[r2SCAN meta-GGA] BiTa3O9 (space group P21/m), (10-2) surface: E_surf = 0.74 J m⁻²
[r²SCAN+rVV10] Na7Cd2 (space group P-3m1), (10-16) slab: E_surf = 0.36 J m⁻²
[r²SCAN+rVV10] SbAsS3 (space group Pnma), (201) slab: E_surf = 0.28 J m⁻²
[DFT (PBEsol)] Cu2HfGa (space group P63/mmc), (10-11) surface (remark: perhaps lowered by a distortion): E_surf = 2.11 J m⁻²
[r2SCAN meta-GGA] TiCo2B4 (space group Immm), (011) surface, ending in half a plane of Ti over Co: E_surf = 3.76 J m⁻²
[r2SCAN meta-GGA] hexagonal MgB2, (10-12) slab: E_surf = 2.09 J m⁻²
[PET-OMat-S (machine-learned potential)] AgCu7 (space group P4/mmm), (110) slab, 5.5 Å thin film: E_surf = 1.40 J m⁻²
[r2SCAN meta-GGA] YIrZn (space group P-62m), (11-21) slab: E_surf = 1.28 J m⁻²
[r2SCAN meta-GGA] Hf3Zr2Ni2 (space group Cmmm), (061) surface, no spin: E_surf = 1.78 J m⁻²
[r2SCAN meta-GGA] stannite-type Cu2MnSnSe4, (001) slab, half a layer of Cu termination above 2 Se, pattern: 1 of 2 that end so: E_surf = 0.29 J m⁻²
[HSE03] MgNb2Ir3 (space group P4/mmm), (110) slab, 8.2 Å thin film (remark: doubtful: it includes the strain energy of another functional's geometry): E_surf = 2.42 J m⁻²
[r2SCAN meta-GGA] ordered Ba0.75Ca0.25O (space group Amm2), (011) slab (remark: may be polar): E_surf = 0.47 J m⁻²
[DFT (PBEsol)] In2Te (space group C2/m), (110) slab, 12.4 Å thin film: E_surf = 0.36 J m⁻²
[r2SCAN meta-GGA] Ag6Al (space group I4/mmm), (101) slab, 8.7 Å thin film: E_surf = 1.08 J m⁻²
[r2SCAN meta-GGA] Li3Ba2TaN4 (space group C2/c), (100) slab, Li termination above Ba: E_surf = 0.87 J m⁻²
[r²SCAN+rVV10] MoSe2 (space group P63mc), (10-16) surface (remark: may be polar): E_surf = 1.13 J m⁻²